Within r2SCAN meta-GGA, the Sr-Ga compound Sr₅Ga₉ (space group Cmcm) is found to have a volume of the conventional unit cell of 1366 Å³ and a number of atoms in the cell of 56.
TlHgAt (space group P4/nmm) was studied in r2SCAN+rVV10, where its volume of the conventional unit cell equals 214.5 Å³, its number of formula units Z equals 2 and its volume per atom equals 35.75 Å³.
Within r2SCAN+rVV10, In2SnTe (space group Cmcm) is found to have a unit cell volume (16 atoms) of 463.8 Å³ and a volume per atom of 28.99 Å³.
Within rVV10, Al6P2NAs3 (space group P31m) is found to have a cell volume (Z = 1) of 242.2 Å³.
Within r2SCAN+rVV10, RbSc(SO4)2 (space group C2/m) is found to have a unit-cell volume of 362.4 Å³, a number of atoms in the cell of 24 and a volume per atom of 15.10 Å³.
RbCuC2 (space group P42/mmc) was studied in DFT-LDA, where its volume of the unit cell (8 atoms) equals 182.5 Å³.
ScCd₂BiO₆ (scandium cadmium bismuth oxide) (space group R3) was studied in r2SCAN meta-GGA, where its volume of the conventional unit cell (hexagonal axes, 30 atoms) equals 388.6 Å³.
CsNbN₂ (cesium niobium nitride) (space group Fd3̄m) was studied in r2SCAN meta-GGA, where its unit cell volume equals 703.7 Å³, its number of formula units Z equals 8 and its volume per atom equals 21.99 Å³.
Within r2SCAN meta-GGA, the Sc-Co-Pd-Sn compound ScCoPdSn (space group P4/nmm) is found to have a volume of the unit cell of 130.6 Å³, a number of formula units Z of 2 and a volume per atom of 16.33 Å³.
Gd₂IrO₆ (gadolinium iridium oxide) (space group P2₁2₁2₁) was studied in r2SCAN meta-GGA, where its volume of the unit cell (Z = 4) equals 482.4 Å³.
Mg3Zn4O7 (space group R3m) was studied in r2SCAN meta-GGA, where its unit-cell volume (hexagonal axes) equals 496.3 Å³ and its number of formula units Z equals 3.
Within DFT (PBEsol), Pb₂CaSrTeSe₂S (space group Pm) is found to have a unit cell volume of 230.4 Å³ and a number of formula units Z of 1.
Y2Ni2Al (space group Immm) was studied in HSE06 hybrid DFT, where its cell volume V equals 187.2 Å³ and its number of formula units Z equals 2.
Within r2SCAN+rVV10, Mg₂BeTe₃ (magnesium beryllium telluride) (space group Cmc2₁) is found to have a unit cell volume (24 atoms) of 704.2 Å³.
Within SCAN, AuZnIn (space group F-43m) is found to have a cell volume V (12 atoms) of 243.3 Å³ and a volume per atom of 20.28 Å³.
Within r2SCAN meta-GGA, CdBe₂HgS₄ (cadmium beryllium mercury sulfide) (space group I4̄2m) is found to have a cell volume V of 311.2 Å³, a number of formula units Z of 2 and a volume per atom of 19.45 Å³.
Within HSE06 hybrid DFT, KH₃SSe (space group Cm) is found to have a unit cell volume (12 atoms) of 267.0 Å³.
SnZrCl₆ (tin zirconium chloride) (space group R3̄) was studied in DFT (PBEsol), where its unit-cell volume (hexagonal axes, 24 atoms) equals 646.1 Å³.
Within r2SCAN meta-GGA, Al₂S₂Se (space group Immm) is found to have a volume of the unit cell of 192.7 Å³ and a number of formula units Z of 2.
Within DFT (PBEsol), Ir3Si (space group Pm-3m) is found to have a volume of the conventional unit cell (4 atoms) of 54.50 Å³ and a volume per atom of 13.63 Å³.
Within PET-OMat-S (machine-learned potential), Si₃Ge₅ (space group P4̄3m) is found to have a volume of the unit cell of 179.1 Å³ and a number of formula units Z of 1.
FrK₃Br₄ (francium potassium bromide) (space group Cmmm) was studied in DFT (PBEsol), where its cell volume V equals 621.8 Å³ and its number of atoms in the cell equals 16.
Sr₃C₁₄O₃ (space group P6̄) was studied in r2SCAN+rVV10, where its unit cell volume (60 atoms) equals 731.4 Å³.
Within HISS, AgBTe2 (space group C2/m) is found to have a unit-cell volume (Z = 4) of 400.3 Å³.
Within r2SCAN+rVV10, Li3Ti5Ir3Pt2Sn5 (space group I-4m2) is found to have a unit cell volume of 603.0 Å³ and a number of atoms in the cell of 36.
Within PBE+D3, CdEuGeSe₄ (space group Ama2) is found to have a conventional cell volume (Z = 4) of 736.7 Å³.
Within DFT (PBEsol), TiBiFe2O6 (space group R3) is found to have a unit cell volume (hexagonal axes) of 338.1 Å³ and a number of atoms in the cell of 30.
AuTePSe (space group R3m) was studied in PET-MAD-S 1.6 (machine-learned potential), where its unit cell volume (hexagonal axes, 12 atoms) equals 320.6 Å³.
Within SevenNet-0 (machine-learned potential), CoFeO₃ (cobalt iron oxide) (space group R3c) is found to have a cell volume (hexagonal axes) of 299.9 Å³ and a number of atoms in the cell of 30.
orthorhombic copper germanate was studied in r2SCAN meta-GGA, where its cell volume V equals 121.5 Å³, its number of atoms in the cell equals 10 and its volume per atom equals 12.15 Å³.
CdI2-type germanium disulfide was studied in r2SCAN+D3(BJ), where its conventional cell volume equals 59.15 Å³, its number of atoms in the cell equals 3 and its volume per atom equals 19.72 Å³.
CsKLi₂Se₂ (cesium potassium lithium selenide) (space group P4mm) was studied in DFT (PBEsol), where its volume of the unit cell (6 atoms) equals 159.5 Å³.